Q: What does r2SCAN meta-GGA give for Ca2 Ga1 P3 Pt7 [I-4m2]?
A: The PDOS(EF) of calcium 3d orbitals per eV per atom of Ca is 0.14, the PDOS(EF) of platinum 5d orbitals per eV per atom of Pt is 0.32, the PDOS(EF) of gallium 4s orbitals per eV per atom of Ga is 0.049, the PDOS(EF) of gallium 4p orbitals per eV per atom of Ga is 0.12 and the PDOS(EF) of phosphorus 3p orbitals per eV per atom of P is 0.30.

Q: What does r2SCAN meta-GGA give for Mg2 Rh3 Zr1 [P-3m1]?
A: The PDOS(EF) of zirconium 4d orbitals per eV per atom of Zr is 0.31 and the PDOS(EF) of rhodium 4d orbitals per eV per atom of Rh is 0.20.

Q: What does r2SCAN meta-GGA give for Fe2PtCu [Pmmn]?
A: The PDOS(EF) of iron 3d orbitals per eV per atom of Fe is 0.61, the PDOS(EF) of platinum 5d orbitals per eV per atom of Pt is 0.22 and the PDOS(EF) of copper 3d orbitals per eV per atom of Cu is 0.10.

Q: What does r2SCAN meta-GGA give for Au1 Ga1 Mg3 [C2/m]?
A: The PDOS(EF) of gold 5d orbitals per eV per atom of Au is 0.052, the PDOS(EF) of gallium 4s orbitals per eV per atom of Ga is 0.098 and the PDOS(EF) of gallium 4p orbitals per eV per atom of Ga is 0.49.

Task: estimate the r2SCAN meta-GGA result for Sc3Ge2 [R-3].
Answer: PDOS(EF) of scandium 3d orbitals per eV per atom of Sc 0.84, PDOS(EF) of germanium 4s orbitals per eV per atom of Ge 0.005 and PDOS(EF) of germanium 4p orbitals per eV per atom of Ge 0.070

Task: estimate the r2SCAN meta-GGA result for Co1 Fe1 Nb4 [I422].
Answer: PDOS(EF) of niobium 4d orbitals per eV per atom of Nb 0.77, PDOS(EF) of iron 3d orbitals per eV per atom of Fe 0.65 and PDOS(EF) of cobalt 3d orbitals per eV per atom of Co 0.63

Q: What does r2SCAN meta-GGA give for Bi1 Ge1 Sr4 [C2/c]?
A: The PDOS(EF) of strontium 4d orbitals per eV per atom of Sr is 0.21, the PDOS(EF) of germanium 4s orbitals per eV per atom of Ge is 0.007, the PDOS(EF) of germanium 4p orbitals per eV per atom of Ge is 0.19, the PDOS(EF) of bismuth 6s orbitals per eV per atom of Bi is 0.007 and the PDOS(EF) of bismuth 6p orbitals per eV per atom of Bi is 0.078.

Task: estimate the r2SCAN meta-GGA result for MgAuGa3 [P21/m].
Answer: PDOS(EF) of gold 5d orbitals per eV per atom of Au 0.052, PDOS(EF) of gallium 4s orbitals per eV per atom of Ga 0.089 and PDOS(EF) of gallium 4p orbitals per eV per atom of Ga 0.24

Q: What does r2SCAN meta-GGA give for Co3 Pt4 Rh1 [Pmma]?
A: The PDOS(EF) of cobalt 3d orbitals per eV per atom of Co is 0.93, the PDOS(EF) of rhodium 4d orbitals per eV per atom of Rh is 1.20 and the PDOS(EF) of platinum 5d orbitals per eV per atom of Pt is 0.44.

Q: What does r2SCAN meta-GGA give for B2 Ba2 Pt7 Sr1 [R-3m]?
A: The PDOS(EF) of barium 5d orbitals per eV per atom of Ba is 0.20, the PDOS(EF) of strontium 4d orbitals per eV per atom of Sr is 0.076, the PDOS(EF) of platinum 5d orbitals per eV per atom of Pt is 0.13 and the PDOS(EF) of boron 2p orbitals per eV per atom of B is 0.18.

Task: estimate the r2SCAN meta-GGA result for BaAu4In2 [I4/mmm].
Answer: PDOS(EF) of barium 5d orbitals per eV per atom of Ba 0.42, PDOS(EF) of gold 5d orbitals per eV per atom of Au 0.064, PDOS(EF) of indium 5s orbitals per eV per atom of In 0.065 and PDOS(EF) of indium 5p orbitals per eV per atom of In 0.39

Task: estimate the r2SCAN meta-GGA result for C3 O2 Zr6 [C2/m].
Answer: PDOS(EF) of zirconium 4d orbitals per eV per atom of Zr 0.41, PDOS(EF) of carbon 2p orbitals per eV per atom of C 0.071 and PDOS(EF) of oxygen 2p orbitals per eV per atom of O 0.065

Q: What does r2SCAN meta-GGA give for Ge1 La1 Si1 [Imma]?
A: The PDOS(EF) of lanthanum 5d orbitals per eV per atom of La is 0.49, the PDOS(EF) of lanthanum 4f orbitals per eV per atom of La is 0.15, the PDOS(EF) of germanium 4s orbitals per eV per atom of Ge is 0.11, the PDOS(EF) of germanium 4p orbitals per eV per atom of Ge is 0.27 and the PDOS(EF) of silicon 3p orbitals per eV per atom of Si is 0.23.

Task: estimate the r2SCAN meta-GGA result for B2 Pd2 Pt3 [C2/m].
Answer: PDOS(EF) of palladium 4d orbitals per eV per atom of Pd 0.25, PDOS(EF) of platinum 5d orbitals per eV per atom of Pt 0.34 and PDOS(EF) of boron 2p orbitals per eV per atom of B 0.23

Q: What does r2SCAN meta-GGA give for ordered YPd2In0.5Ga1.5 [P-4m2]?
A: The PDOS(EF) of yttrium 4d orbitals per eV per atom of Y is 0.86, the PDOS(EF) of palladium 4d orbitals per eV per atom of Pd is 0.26, the PDOS(EF) of indium 5s orbitals per eV per atom of In is 0.058, the PDOS(EF) of indium 5p orbitals per eV per atom of In is 0.56, the PDOS(EF) of gallium 4s orbitals per eV per atom of Ga is 0.042 and the PDOS(EF) of gallium 4p orbitals per eV per atom of Ga is 0.57.

Q: What does r2SCAN meta-GGA give for Pt1 Zn4 [I4/m]?
A: The PDOS(EF) of platinum 5d orbitals per eV per atom of Pt is 0.14 and the PDOS(EF) of zinc 3d orbitals per eV per atom of Zn is 0.006.